First-principles data

Crystal  Space group  System  Method  Remark  Result  observed
Ti3Zr3Au2  R32  -  PBEsol+DMFT  doubtful: differences from other cells or methods may come from unequal k-meshes, smearings or other settings  γel 19.304 mJ/(mol K²)  -
hexagonal La-Mg-Sn compound La2Mg6Sn3  P-62m  -  DFT (r2SCAN)  -  energy above the convex hull 25 meV/atom; E_coh 2.99 eV atom⁻¹; density of states at the Fermi level 0.17 per eV per atom; unenhanced Sommerfeld coefficient γ 4.4 mJ/(mol K²); calculated density 4.45 g cm⁻³; E_form (SOC) -0.457 eV atom⁻¹  -
La3IrSi2  Pnma  -  DFT (r2SCAN)  -  energy above the convex hull 21 meV/atom; E_coh 5.57 eV atom⁻¹; density of states at the Fermi level 0.32 per eV per atom; unenhanced Sommerfeld coefficient γ 4.50 mJ/(mol K²); calculated density 7.04 g cm⁻³; E_form (SOC) -0.859 eV atom⁻¹  -
tetragonal Zr-Ta-Nb compound ZrTa2Nb  P4/mmm  -  DFT (r2SCAN)  -  energy above the convex hull 98 meV/atom; E_coh 6.92 eV atom⁻¹; density of states at the Fermi level 1.37 per eV per atom; unenhanced Sommerfeld coefficient γ 12.92 mJ/(mol K²); calculated density 11.74 g cm⁻³; E_form (SOC) 0.090 eV atom⁻¹  -
rhombohedral Ti5Si (titanium silicide)  R32  element: Ti  a learned potential, harmonic, at constant volume, without any electrons' part, on a structure that the potential relaxed and DFT didn't  -  harmonic vibrational heat capacity at T = 298 K using a machine-learning force field (MLFF) 134.4 J/(mol K)  -
orthorhombic SrLaAl3O7 (strontium lanthanum aluminum oxide)  Cmm2  -  DFT (r2SCAN)  -  heat capacity Cv at 50 K 34 J/(mol K); heat capacity Cv at 100 K 89 J/(mol K); heat capacity Cv at 200 K 167 J/(mol K); heat capacity Cv at 298 K 214 J/(mol K); heat capacity Cv at 600 K 270 J/(mol K); heat capacity Cv at 1000 K 288 J/(mol K)  -
orthorhombic Ti2VMoN2 (titanium vanadium molybdenum nitride)  Imm2  -3% uniaxial strain parallel to [001]  PBEsol+DMFT  -  γel 11.202 mJ/(mol K²)  -
Rb5TlCl6  C2/m  -  r2SCAN+rVV10  -  heat capacity Cv at 50 K 172 J/(mol K); heat capacity Cv at 100 K 253 J/(mol K); heat capacity Cv at 200 K 287 J/(mol K); heat capacity Cv at 298 K 294 J/(mol K); heat capacity Cv at 600 K 298 J/(mol K); heat capacity Cv at 1000 K 299 J/(mol K)  -
Gd2CuO4  I4/mmm  (100) surface, 3.9 Å film  PBEsol+DMFT  -  γel 2.961 mJ/(mol K²)  -
monoclinic Ca2(BO3)Cl  P21/c  -  DFT (r2SCAN)  -  vibrational entropy S_vib at T = 50 K 7.7 J/(mol K); vibrational entropy S_vib at T = 100 K 34.3 J/(mol K); vibrational entropy S_vib at T = 200 K 92.4 J/(mol K); vibrational entropy S_vib at T = 298 K 139.3 J/(mol K); vibrational entropy S_vib at T = 600 K 238.7 J/(mol K); vibrational entropy S_vib at T = 1000 K 321.3 J/(mol K)  -
orthorhombic Hf2AlGe3 (hafnium aluminum germanide)  Amm2  -  DFT (r2SCAN)  -  energy above the convex hull 0.0 meV/atom; E_coh 5.17 eV atom⁻¹; density of states at the Fermi level 0.23 per eV per atom; unenhanced Sommerfeld coefficient γ 3.24 mJ/(mol K²); calculated density 9.44 g cm⁻³; E_form (SOC) -0.515 eV atom⁻¹  -
tetragonal Ni-Rh-Pd-Pt compound NiRhPdPt  I-4m2  -  DFT (r2SCAN)  -  energy above the convex hull 62 meV/atom; E_coh 4.98 eV atom⁻¹; density of states at the Fermi level 0.93 per eV per atom; unenhanced Sommerfeld coefficient γ 8.76 mJ/(mol K²); calculated density 13.87 g cm⁻³; E_form (SOC) -0.007 eV atom⁻¹  -
orthorhombic Y-Ni-Al compound YNiAl2  Cmcm  -  r2SCAN+DMFT at 600 K with a fixed double counting  -  magnetic-ion character at the poorer band edge in DMFT, set to 0 if gapless or if a wide band determines the gap 0.00 %; electronic heat capacity coefficient by DMFT 3.72 mJ/(mol K²)  -
FeAlSi  P4mm  -  PBEsol+DMFT at 600 K with a fixed double counting  -  magnetic-ion character at the poorer band edge in DMFT, set to 0 if gapless or if a wide band determines the gap 0.00 %; electronic heat capacity coefficient by DMFT 3.6 mJ/(mol K²)  -
Cu5PdSn2  I4/mmm  -  PET-OMAD-S (machine-learned potential)  -  average linear CTE at 300 K 14.53 ppm/°C; average Grüneisen parameter at 300 K 1.948; molar heat capacity at constant pressure and 300 K 197.92 J/(mol K); third-law entropy at 298.15 K 321.12 J/(mol K)  -
orthorhombic BaSrMgSe3 (barium strontium magnesium selenide)  Pnma  -  r2SCAN+rVV10  -  vibrational entropy S_vib at T = 50 K 33.6 J/(mol K); vibrational entropy S_vib at T = 100 K 94.2 J/(mol K); vibrational entropy S_vib at T = 200 K 180.6 J/(mol K); vibrational entropy S_vib at T = 298 K 236.4 J/(mol K); vibrational entropy S_vib at T = 600 K 338.4 J/(mol K); vibrational entropy S_vib at T = 1000 K 414.0 J/(mol K)  -
ε-FeSi  P213  -  DFT (r2SCAN)  -  lowest Γ-point phonon frequency excluding acoustic modes (imaginary reported as negative) 231.8 1/cm; average linear CTE at 300 K 6.717 ppm/°C; average Grüneisen parameter at 300 K 1.569; molar heat capacity at constant pressure and 300 K 40.92 J/(mol K); third-law entropy at 298.15 K 35.08 J/(mol K)  linear thermal expansion coefficient 12.7 10⁻⁶/K (293 to 1343 K), heat capacity 11.4 cal/(mol K) (298 K), standard entropy 11 cal/(mol K) (298 K)
orthorhombic Ba-Mg-In compound Ba2MgIn  Cmcm  -  DFT (r2SCAN)  -  energy above the convex hull 0.0 meV/atom; E_coh 2.42 eV atom⁻¹; density of states at the Fermi level 0.62 per eV per atom; unenhanced Sommerfeld coefficient γ 5.80 mJ/(mol K²); calculated density 4.44 g cm⁻³  -
tetragonal W-Ta compound W3Ta  P4/mmm  -  DFT (PBEsol)  -  lowest Γ-point phonon frequency excluding acoustic modes (imaginary reported as negative) 146.8 1/cm; average linear CTE at 300 K 4.512 ppm/°C; average Grüneisen parameter at 300 K 1.625; molar heat capacity at constant pressure and 300 K 96.52 J/(mol K); third-law entropy at 298.15 K 132.32 J/(mol K)  -
orthorhombic Mg-Ag compound MgAg5  Amm2  -  DFT (r2SCAN)  -  energy above the convex hull 28 meV/atom; E_coh 2.74 eV atom⁻¹; density of states at the Fermi level 0.28 per eV per atom; unenhanced Sommerfeld coefficient γ 3.96 mJ/(mol K²); calculated density 8.92 g cm⁻³  -
monoclinic Li5ThO5 (lithium thorium oxide)  C2/m  -  DFT (r2SCAN)  -  energy above the convex hull 192 meV/atom; E_coh 4.86 eV atom⁻¹; density of states at the Fermi level 0.25 per eV per atom; unenhanced Sommerfeld coefficient γ 6.4 mJ/(mol K²); calculated density 4.33 g cm⁻³; E_form (SOC) -2.329 eV atom⁻¹  -
hexagonal Mg-Mn compound Mg15Mn  P-6m2  -  DFT (r2SCAN)  -  energy above the convex hull 22 meV/atom; E_coh 1.78 eV atom⁻¹; density of states at the Fermi level 0.38 per eV per atom; unenhanced Sommerfeld coefficient γ 14.2 mJ/(mol K²); calculated density 1.98 g cm⁻³  -
orthorhombic Mg-Pd-Pt compound Mg3PdPt2  Cmmm  -  DFT (r2SCAN)  -  energy above the convex hull 6 meV/atom; E_coh 4.28 eV atom⁻¹; density of states at the Fermi level 0.20 per eV per atom; unenhanced Sommerfeld coefficient γ 2.82 mJ/(mol K²); calculated density 10.16 g cm⁻³; E_form (SOC) -0.822 eV atom⁻¹  -
orthorhombic Ca-Cu-Ga compound CaCuGa  Imm2  -  DFT (r2SCAN)  -  energy above the convex hull 7 meV/atom; E_coh 3.32 eV atom⁻¹; density of states at the Fermi level 0.49 per eV per atom; unenhanced Sommerfeld coefficient γ 3.45 mJ/(mol K²); calculated density 4.95 g cm⁻³  -
trigonal Hf2(CN2)N2  P-3m1  -  r2SCAN, harmonic  -  r2SCAN first phonon gap ω_top/ω_bottom (no gap = 1) 1.33; r2SCAN ZPE 91.9 meV/atom; phonon entropy at 298 K calculated with r2SCAN 130.9 J/(mol K)  -
rhombohedral Y-Rh-Al compound Y2Rh3Al  R-3m  -  DFT (r2SCAN)  -  energy above the convex hull 24 meV/atom; E_coh 5.64 eV atom⁻¹; density of states at the Fermi level 0.42 per eV per atom; unenhanced Sommerfeld coefficient γ 5.88 mJ/(mol K²); calculated density 8.00 g cm⁻³  -
Ta6Nb5W  Immm  -  DFT (r2SCAN)  -  energy above the convex hull 14 meV/atom; E_coh 7.33 eV atom⁻¹; density of states at the Fermi level 1.22 per eV per atom; unenhanced Sommerfeld coefficient γ 34.6 mJ/(mol K²); calculated density 13.47 g cm⁻³; E_form (SOC) -0.012 eV atom⁻¹  -
orthorhombic Sr-Mg-Pd compound SrMg4Pd  Pmma  -  r2SCAN, harmonic  -  r2SCAN first phonon gap ω_top/ω_bottom (no gap = 1) 1.1; r2SCAN ZPE 29.1 meV/atom; phonon entropy at 298 K calculated with r2SCAN 211.2 J/(mol K)  -
monoclinic NiSiO3  C2/c  -  r2SCAN+U  -  vibrational entropy S_vib at T = 50 K 3.5 J/(mol K); vibrational entropy S_vib at T = 100 K 16.0 J/(mol K); vibrational entropy S_vib at T = 200 K 47.5 J/(mol K); vibrational entropy S_vib at T = 298 K 77.0 J/(mol K); vibrational entropy S_vib at T = 600 K 145.0 J/(mol K); vibrational entropy S_vib at T = 1000 K 203.5 J/(mol K)  -
orthorhombic Y2AlB2 (yttrium aluminum boride)  Cmmm  -  DFT (r2SCAN)  -  energy above the convex hull 71 meV/atom; E_coh 5.34 eV atom⁻¹; density of states at the Fermi level 0.34 per eV per atom; unenhanced Sommerfeld coefficient γ 3.95 mJ/(mol K²); calculated density 4.56 g cm⁻³  -
trigonal Ti8Ga4C3N  P-3m1  -  DFT (r2SCAN)  -  energy above the convex hull 1 meV/atom; E_coh 5.75 eV atom⁻¹; density of states at the Fermi level 0.35 per eV per atom; unenhanced Sommerfeld coefficient γ 13.3 mJ/(mol K²); calculated density 5.50 g cm⁻³  -
tetragonal Hf-Co-Ru compound Hf3CoRu2  P4/mmm  -  DFT (r2SCAN)  -  energy above the convex hull 17 meV/atom; E_coh 6.76 eV atom⁻¹; density of states at the Fermi level 0.38 per eV per atom; unenhanced Sommerfeld coefficient γ 5.40 mJ/(mol K²); calculated density 13.3 g cm⁻³; E_form (SOC) -0.707 eV atom⁻¹  -